First-principles data

At the r2SCAN with HSE06's shift level, amorphous Sb38Ge24Se38 (remark: a learned potential made the glass; this method failed a lab check: Tauc gap, between like materials) shows a computed Eg (Tauc) of 0.602 eV.